First-principles data

BaLa₂Zn₃ (P4/mmm) / r²SCAN / hull distance 39 meV/atom / atomisation energy per atom 2.66 eV/atom / DOS(E_F) 0.70 per eV per atom / Sommerfeld constant without mass enhancement 9.90 mJ/(mol K²) / crystallographic density D_x 5.91 g/cm^3
PdGeBi (C2/m) / r2SCAN+rVV10 / hull distance 122 meV/atom / atomisation energy per atom 3.85 eV/atom / DOS(E_F) 0.38 per eV per atom / Sommerfeld constant without mass enhancement 2.64 mJ/(mol K²) / crystallographic density D_x 9.69 g/cm^3 / heat of formation with spin-orbit effects included -0.149 eV/atom
BaMo₆Se₆ (P-6) / r²SCAN / hull distance 0.0 meV/atom / atomisation energy per atom 4.77 eV/atom / DOS(E_F) 0.04 per eV per atom / Sommerfeld constant without mass enhancement 1.2 mJ/(mol K²) / crystallographic density D_x 6.25 g/cm^3
RbNiVS₃ (P2₁/m) / r²SCAN / hull distance 50 meV/atom / atomisation energy per atom 4.22 eV/atom / DOS(E_F) 0.58 per eV per atom / Sommerfeld constant without mass enhancement 8.16 mJ/(mol K²) / crystallographic density D_x 3.86 g/cm^3
Zr₁₂ZnIn₃ (P4/mmm) / r²SCAN / hull distance 10 meV/atom / atomisation energy per atom 5.06 eV/atom / DOS(E_F) 0.86 per eV per atom / Sommerfeld constant without mass enhancement 32.3 mJ/(mol K²) / crystallographic density D_x 7.16 g/cm^3
Zr₃BN₅ (Pnma) / PET-MAD, harmonic, on a structure that the potential relaxed and DFT didn't / upper-to-lower edge frequency ratio of the lowest phonon band gap (machine-learning potential, 1 if no gap) 1.3 / zero-point vibrational energy (ZPVE) from a machine-learning interatomic potential 82.5 meV/atom / vibrational entropy at 298 K from a machine-learning potential 151.2 J/(mol K)
YGaO₃ (C2/c) / r²SCAN / S_vib(50 K) 6.5 J/(mol K) / S_vib(100 K) 25.0 J/(mol K) / S_vib(200 K) 65.5 J/(mol K) / S_vib(298 K) 100.5 J/(mol K) / S_vib(600 K) 175.5 J/(mol K) / S_vib(1000 K) 236.5 J/(mol K)
Sc₂YN₃ (P2₁/m) / r²SCAN / lowest optical phonon frequency at Γ (imaginary shown as negative) 142.8 cm^-1 / average linear thermal expansion coefficient at 300 K 8.177 ppm/°C / Grüneisen constant γ at 300 K 1.815 / C_p at 300 K 119.22 J/(mol K) / entropy S at T = 298.15 K 105.54 J/(mol K)
CuAl₂Se₄ (I-42m) / r²SCAN / lowest optical phonon frequency at Γ (imaginary shown as negative) 88.53 cm^-1 / average linear thermal expansion coefficient at 300 K 8.785 ppm/°C / Grüneisen constant γ at 300 K 0.693 / C_p at 300 K 163.73 J/(mol K) / entropy S at T = 298.15 K 236.88 J/(mol K)
C40 TaSi₂ / Eliashberg theory (on r2SCAN's linear response, with PBEsol's spin-orbit correction) / linear specific heat coefficient γ_el (r2SCAN, incl. any SOC correction) 3.15 mJ/(mol K²) / anisotropic Eliashberg T_c (r2SCAN, with any spin-orbit correction) 0.5 K / electron-phonon coupling constant λ 0.40 / T_c from the isotropic Eliashberg equations using r2SCAN with any SOC correction applied 0.4 K / intrinsic London penetration depth from r²SCAN, with any correction for spin-orbit coupling 64 nm / coherence length ξ of the defect-free superconductor from r2SCAN, with any correction for spin-orbit interaction 1079 nm [experimental value: Sommerfeld coefficient = 3.21 mJ/(mol K²) (low-temperature specific heat)]
CuAg₅ (C2/m) / r²SCAN / hull distance 56 meV/atom / atomisation energy per atom 2.98 eV/atom / DOS(E_F) 0.27 per eV per atom / Sommerfeld constant without mass enhancement 3.78 mJ/(mol K²) / crystallographic density D_x 10.19 g/cm^3
BiSc₂AlTe₅ (Pm) / PET-MAD, harmonic, on a structure that the potential relaxed and DFT didn't / upper-to-lower edge frequency ratio of the lowest phonon band gap (machine-learning potential, 1 if no gap) 1.09 / zero-point vibrational energy (ZPVE) from a machine-learning interatomic potential 24.4 meV/atom / vibrational entropy at 298 K from a machine-learning potential 375.3 J/(mol K)
ScPdSb (P6₃mc) / r²SCAN / hull distance 94 meV/atom / atomisation energy per atom 4.60 eV/atom / DOS(E_F) 0.12 per eV per atom / Sommerfeld constant without mass enhancement 0.81 mJ/(mol K²) / crystallographic density D_x 7.40 g/cm^3 / heat of formation with spin-orbit effects included -1.043 eV/atom
YCo₂B₂ (I4/mmm) / r²SCAN / S_vib(50 K) 4.0 J/(mol K) / S_vib(100 K) 20.5 J/(mol K) / S_vib(200 K) 60.0 J/(mol K) / S_vib(298 K) 95.0 J/(mol K) / S_vib(600 K) 170.0 J/(mol K) / S_vib(1000 K) 231.0 J/(mol K)
a-Hf-La-Al-Si-O (cation ratio Hf:La:Al:Si = 37:31:25:7) / r2SCAN+rVV10 (remark: a learned potential made the glass) / vibrational entropy at 300 K 2.42 k_B per atom / zero-point vibrational energy (ZPVE) 70.4 meV/atom
TiAl₅ (Amm2) / PBEsol+DMFT / Sommerfeld coefficient γ 10.170 mJ/(mol K²)
LaRuGe₃ (I4mm) / PBEsol+DMFT / Sommerfeld coefficient γ 4.585 mJ/(mol K²)
B2 RhGa (Pm-3m) / PBEsol+DMFT / Sommerfeld coefficient γ 1.584 mJ/(mol K²)
Ta₃VN₄ (P-6m2), (11-20) facet, 7.2 Å slab / PBEsol+DMFT / Sommerfeld coefficient γ 19.104 mJ/(mol K²)
Rh₅Ir (C2/m) / r²SCAN / hull distance 2 meV/atom / atomisation energy per atom 5.73 eV/atom / DOS(E_F) 1.16 per eV per atom / Sommerfeld constant without mass enhancement 16.38 mJ/(mol K²) / crystallographic density D_x 14.18 g/cm^3 / heat of formation with spin-orbit effects included -0.021 eV/atom
Cu₂AuAsS₄ (I-42m) / r²SCAN / hull distance 103 meV/atom / atomisation energy per atom 3.40 eV/atom / DOS(E_F) 0.006 per eV per atom / Sommerfeld constant without mass enhancement 0.120 mJ/(mol K²) / crystallographic density D_x 5.67 g/cm^3 / heat of formation with spin-orbit effects included -0.156 eV/atom
Y₄RuGa (C2/c) / r²SCAN / hull distance 53 meV/atom / atomisation energy per atom 4.68 eV/atom / DOS(E_F) 0.84 per eV per atom / Sommerfeld constant without mass enhancement 11.82 mJ/(mol K²) / crystallographic density D_x 5.50 g/cm^3
Tl3Ca2USe6 (C2/m) / r2SCAN+rVV10 / S_vib(50 K) 112 J/(mol K) / S_vib(100 K) 247 J/(mol K) / S_vib(200 K) 430 J/(mol K) / S_vib(298 K) 544 J/(mol K) / S_vib(600 K) 750 J/(mol K) / S_vib(1000 K) 902 J/(mol K)
Y₂Ir₃CuGe₄ (P-4m2) / r²SCAN / hull distance 53 meV/atom / atomisation energy per atom 5.62 eV/atom / DOS(E_F) 0.42 per eV per atom / Sommerfeld constant without mass enhancement 9.9 mJ/(mol K²) / crystallographic density D_x 10.41 g/cm^3 / heat of formation with spin-orbit effects included -0.711 eV/atom